First-principles data

SevenNet-l3i5 (machine-learned potential) gives SrMgCu4Sn2 (R-3m) a bulk modulus B0 of 65 GPa.

r²SCAN predicts that CoNiGe2 (Pmc2_1) has a Co–Ge nearest-neighbor distance of 2.31 Å and a Ni–Ge nearest-neighbor distance of 2.32 Å.

r²SCAN gives Ge3Sn11 (R3m) a calculated density of 5.547 g/cc, an average nearest-neighbor distance ⟨dNN⟩ of 2.724 Å, an a of 4.517 Å, a unit-cell edge length c of 77.44 Å and an average distance from the Sn site to its 4 nearest neighbors of 2.783 Å.

Tersoff (force field) gives ordered Ge0.2Si0.8 (I-4m2) (at 1.5 GPa) a lowest Γ-point phonon frequency excluding acoustic modes (imaginary reported as negative) of 102.0 1/cm.

r²SCAN gives La3ScMg2 (P4/mmm) a worst-axis ρ0λ of 28.2 ×10⁻¹⁶ Ω m² and a spin polarisation of the current of 9 %.

r2SCAN with HSE06 band edges gives a germanium vacancy (V_Ge) in BaGe2 (barium digermanide) (Pnma) (site 4c at 0.42 0.25 0.59, in the growth that favours it most) a defect formation enthalpy with the Fermi energy at midgap of 0.70 eV.

r²SCAN predicts that B2 IrAl has an average linear thermal expansion coefficient at 1000 K of 8.6 10⁻⁶/K and an average linear thermal expansion coefficient at 1300 K of 8.7 10⁻⁶/K.

r2SCAN+rVV10 with HSE06 band edges gives a trigonal MgCl2(0001)/rhombohedral AgScO2(01-12) stack a band offset VBM(MgCl2) − VBM(AgScO2) of -3.26 eV and a band offset CBM(MgCl2) − CBM(AgScO2) of 0.223 eV.